DFT results

We ran r2SCAN on trigonal Ca₂H₃Br in P3̄m1, trigonal and found that its specific heat cv at 298 K is 0.577 J/g·K. When cubic copper aluminum chromium selenide CuAlCr₄Se₈ in F4̄3m, cubic is calculated with r2SCAN, the electron effective mass mn* (density of states) is 0.19 m₀, the effective density of states in the conduction band at room temperature is 2e+18 per cm³, the energy offset of the next same-spin conduction band is 0.72 eV, the energy separation to the opposite-spin conduction band minimum is 0.17 eV, the effective mass of holes is 2.3 m₀ and the valence band DOS mass is 4.7 m₀. We ran r2SCAN on Mg4HfN4 in P2/m and found that its m*_DOS,e is 0.56 m₀, its hole density-of-states effective mass is 2.19 m₀, its minimum interband spacing to the next-higher band over near-edge electron states is 0.87 eV, its m*e along the lightest axis is 0.42 m₀, its heaviest principal electron mass is 0.73 m₀ and its abs(Ec↑ − Ec↓) is 0.00 eV. When Si_Sb in weberite-type Ca₂Sb₂O₇ (Wyckoff position 4d (0.25, 0.25, 0.75), growth conditions most favorable for the defect) is calculated with r²SCAN with HSE06 band edges (remark: further charges may be stable), the formation energy at the VBM for charge state 0 is 2.29 eV and the formation energy at the VBM for charge state -1 is 3.70 eV. We ran HSE06 on tetragonal strontium copper hydride SrCuH₄ in I4/mcm, tetragonal and found that its lowest zone-center optical phonon frequency (negative if imaginary) is -145.3 cm⁻¹. When F_O in monoclinic Ag₂CO₃ (4f site at (0.29, 0.63, 0.41)) is calculated with r²SCAN with HSE06 band edges (remark: further charges may be stable), the (+/−) defect level above the top of the valence band is 1.67 eV and the (+/−) defect level below the bottom of the conduction band is 0.21 eV. When tetragonal Mo₅Si₃ is calculated with OFR2, the net spin moment is 0.0 μB per atom. When hexagonal Hf₄GaC₂S in P6̄m2, hexagonal is calculated with r2SCAN, the resistivity–mean free path product along the worst axis is 57.5 ×10⁻¹⁶ Ω m². When orthorhombic dysprosium molybdenum carbide DyMoC₂ in Pnma, orthorhombic is calculated with r2SCAN, the nearest-neighbour Mo–C distance is 2.02 Å and the nearest-neighbour Dy–C distance is 2.45 Å. When orthorhombic Sr₂Mg₂SiGe in Pmc2₁, orthorhombic is calculated with HSE06, the strong optical absorption onset E_onset at 10 μm⁻¹ is 1.602 eV, the spectral reflectance at 589 nm is 50.42 %, the Im(ñ) at 589 nm is 2.214, the refractive index at 193 nm is 0.920 and the Im(ñ) at 193 nm is 1.885. We ran PBEsol on trigonal Ge₂MgS₂Te in P3m1, trigonal and found that its elastic constant C13 is 31.01 GPa, its elastic constant C33 is 69.85 GPa, its elastic constant C44 is 19.49 GPa, its isotropic Poisson ratio (VRH) is 0.284, its longitudinal wave velocity of the polycrystalline aggregate is 4.311 km s⁻¹ and its aggregate shear-wave velocity VS is 2.368 km s⁻¹. We ran r²SCAN+rVV10 on tetragonal barium scandium antimonide BaScSb in I4/mmm, tetragonal and found that its Ba 5p PDOS per atom integrated over occupied states is 6.0, its EF-referenced center of mass of the occupied Ba 5p partial DOS is -14.36 eV, its Sc 3d PDOS per atom integrated over occupied states is 1.8, its EF-referenced center of mass of the occupied Sc 3d partial DOS is -1.44 eV, its Sb 5s PDOS per atom integrated over occupied states is 1.7 and its EF-referenced center of mass of the occupied Sb 5s partial DOS is -9.56 eV. We ran r2SCAN on tetragonal palladium bismuth telluride Pd₆BiTe in P4/mmm, tetragonal and found that its average Pd Bader charge is -0.15 e, its average Bi Bader charge is 0.70 e and its average Te Bader charge is 0.22 e. When Pd(111) in contact with rock salt-structured NaF(110) is calculated with r²SCAN+rVV10, the interlayer distance at the interface is 2.52 Å. We ran r²SCAN+rVV10 on the (20-1) surface of Ba2Bi2O2S3 in C2/m (ending in S over Bi) and found that its average surface stress (fxx + fyy)/2 (positive in tension) is -0.1 N/m. We ran r2SCAN on Fᵢ in β-Rh₂As (remark: with the framework broken) and found that its binding energy of an extra fluorine atom to the host lattice is -0.51 eV.